Calculated properties

Ag3 Hf2 Rh1 (space group P4mm, No. 99)
functional: GGA-PBEsol
lowest Γ-point phonon frequency excluding acoustic modes (imaginary reported as negative): 78.16 cm-1

As4 Sn3 (space group P-43m, No. 215)
functional: MACE-MPA-0+D3(BJ) (machine-learned potential)
lowest Γ-point phonon frequency excluding acoustic modes (imaginary reported as negative): 49.78 cm-1

S (space group Cmme, No. 67)
functional: r²SCAN+D3(BJ)
lowest Γ-point phonon frequency excluding acoustic modes (imaginary reported as negative): 65.13 cm-1

Al1 Nb1 O4 (space group I-4m2, No. 119), initial space group Imm2
functional: r²SCAN
lowest Γ-point phonon frequency excluding acoustic modes (imaginary reported as negative): 175.0 cm-1
ε∞ (isotropic average): 4.539
n∞ (orientational average): 2.130
Δn (ne − no): 0.009

In2B2AsSb3 (space group Pmm2)
functional: PET-OMAD-S (machine-learned potential)
lowest Γ-point phonon frequency excluding acoustic modes (imaginary reported as negative): 43.67 cm-1

stannite Ag2CdGeSe4
functional: r²SCAN
lowest Γ-point phonon frequency excluding acoustic modes (imaginary reported as negative): 26.19 cm-1
κL (⊥ c, 300 K): 0.600 W/m·K
c-axis κ_lat at room temperature: 0.458 W/m·K

Ba2 Br2 C1 N2 (space group C2/m, No. 12), biaxially strained by -0.5% in the (001) plane
functional: r²SCAN
lowest Γ-point phonon frequency excluding acoustic modes (imaginary reported as negative): 61.44 cm-1
ε∞ (isotropic average): 3.188
n∞ (orientational average): 1.786

Cd4 Mg3 Se2 Te5 (space group R3m, No. 160)
functional: PET-MAD-S 1.6+D3(BJ) (machine-learned potential)
lowest Γ-point phonon frequency excluding acoustic modes (imaginary reported as negative): 17.47 cm-1

MgTe (space group R-3m), +2% uniaxial strain along [11-20], other dimensions held
functional: rVV10
lowest Γ-point phonon frequency excluding acoustic modes (imaginary reported as negative): 57.47 cm-1

Cd5SSe3Te (space group Imm2)
functional: PET-OMat-S (machine-learned potential)
lowest Γ-point phonon frequency excluding acoustic modes (imaginary reported as negative): 30.16 cm-1
mean phonon thermal conductivity κph at a temperature of 300 K: 4.279 W/m·K
average κL at room temperature (isotopically pure): 4.328 W/m·K

O (space group Cmcm, No. 63), at 1.5 GPa
functional: r²SCAN+D3(BJ)
lowest Γ-point phonon frequency excluding acoustic modes (imaginary reported as negative): 117.5 cm-1

Ag1 Ba2 Cu1 Sb2 (space group P-6m2, No. 187)
functional: MACE-MPA-0 (machine-learned potential)
lowest Γ-point phonon frequency excluding acoustic modes (imaginary reported as negative): 59.37 cm-1

SrCoO6Cl (space group P312)
functional: HSE
lowest Γ-point phonon frequency excluding acoustic modes (imaginary reported as negative): 128.5 cm-1

2H-WTe2, uniaxial strain ε = +1.6% along [0001]
functional: rVV10
lowest Γ-point phonon frequency excluding acoustic modes (imaginary reported as negative): 18.57 cm-1

Ga1 La1 Li2 O4 (space group I-42m, No. 121), lattice parameters set to Li2LaAlO4 values
functional: r²SCAN
lowest Γ-point phonon frequency excluding acoustic modes (imaginary reported as negative): 174.5 cm-1
ε∞ (isotropic average): 3.765
n∞ (orientational average): 1.940
Δn (ne − no): 0.018

InGaN2 (space group R-3m), at 6 GPa
functional: GGA-PBEsol
lowest Γ-point phonon frequency excluding acoustic modes (imaginary reported as negative): 137.2 cm-1
mean phonon thermal conductivity κph at a temperature of 300 K: 8.403 W/m·K
κL (⊥ c, 300 K): 7.734 W/m·K
c-axis κ_lat at room temperature: 9.740 W/m·K
average κL at room temperature (isotopically pure): 8.425 W/m·K

Hg1 Se3 Te1 Zn3 (space group Pm, No. 6)
functional: Stillinger-Weber (force field)
lowest Γ-point phonon frequency excluding acoustic modes (imaginary reported as negative): 58.80 cm-1

Ge5Si2C (space group Cmm2), at 16 GPa
functional: r²SCAN
lowest Γ-point phonon frequency excluding acoustic modes (imaginary reported as negative): 76.62 cm-1

SnBr2 (space group C2/m), +1.5% uniaxial strain along [100], other dimensions held
functional: DFT-LDA
lowest Γ-point phonon frequency excluding acoustic modes (imaginary reported as negative): 26.42 cm-1

In2 Li2 S1 Se4 Zn1 (space group Cm, No. 8)
functional: PET-OMat-S (machine-learned potential)
lowest Γ-point phonon frequency excluding acoustic modes (imaginary reported as negative): 37.56 cm-1

Ge2 O8 Ti1 Zr1 (space group C222, No. 21)
functional: GGA-PBEsol
lowest Γ-point phonon frequency excluding acoustic modes (imaginary reported as negative): 118.1 cm-1
mean phonon thermal conductivity κph at a temperature of 300 K: 10.67 W/m·K
average κL at room temperature (isotopically pure): 10.78 W/m·K

Fe3 N1 Pd1 (space group Pm-3m, No. 221)
functional: PET-OMat-S (machine-learned potential)
lowest Γ-point phonon frequency excluding acoustic modes (imaginary reported as negative): 139.2 cm-1

Ba2ZrTiN4 (space group P4mm)
functional: GGA-PBEsol
lowest Γ-point phonon frequency excluding acoustic modes (imaginary reported as negative): 78.01 cm-1

Ga5 N4 P1 (space group Imm2, No. 44)
functional: GGA-PBEsol
lowest Γ-point phonon frequency excluding acoustic modes (imaginary reported as negative): 99.94 cm-1

ordered Al0.8Ga0.2N (space group R-3m, No. 166)
functional: HSE
lowest Γ-point phonon frequency excluding acoustic modes (imaginary reported as negative): 140.2 cm-1

BeHgGeTe4 (space group I-4)
functional: r²SCAN
lowest Γ-point phonon frequency excluding acoustic modes (imaginary reported as negative): 44.20 cm-1

Al2Ga2SbAs3 (space group Pmm2)
functional: GGA-PBEsol
lowest Γ-point phonon frequency excluding acoustic modes (imaginary reported as negative): 53.71 cm-1

As2 Bi1 Y3 (space group P-3m1, No. 164), +1.6% (0001) biaxial strain, out-of-plane dimension fixed
functional: PET-OMat-S (machine-learned potential)
lowest Γ-point phonon frequency excluding acoustic modes (imaginary reported as negative): 74.14 cm-1

Hg1 Se1 Te3 Zn3 (space group Pmm2, No. 25), sheared by +1.12% between the [100] and [010] axes
functional: GGA-PBEsol
lowest Γ-point phonon frequency excluding acoustic modes (imaginary reported as negative): 26.88 cm-1

Au1 Fe2 Ni3 (space group P4/mmm, No. 123), lattice parameters set to Fe2Ni3Cu values
functional: r²SCAN
lowest Γ-point phonon frequency excluding acoustic modes (imaginary reported as negative): 83.29 cm-1

γ-TiCu, biaxially strained by -1.5% in the (110) plane
functional: SevenNet-l3i5 (machine-learned potential)
lowest Γ-point phonon frequency excluding acoustic modes (imaginary reported as negative): 147.2 cm-1

As3 In4 N1 (space group Amm2, No. 38)
functional: HSE
lowest Γ-point phonon frequency excluding acoustic modes (imaginary reported as negative): 39.75 cm-1